DFT results

Ag₂CuAl₆ (space group P-3m1) was studied in PBEsol, where its unit cell volume (9 atoms) equals 156.4 Å³.